DFT results

Rb₃SbSe₃ (No. 198) was studied in HSEsol, where its magnetic moment equals 0.00 μB per formula unit.
Within r²SCAN+rVV10, TlNpH₂Cl₈ (No. 2) is found to have a magnetic moment of 0.00 μB per formula unit.
Rb₂SiS₃ (No. 12) was studied in r²SCAN+rVV10, where its magnetic moment equals 0.00 μB per formula unit.
SrLaFeSnO₆ (No. 7) was studied in CAM-B3LYP (remark: not the ground state), where its magnetic moment equals 5.0 μB per formula unit.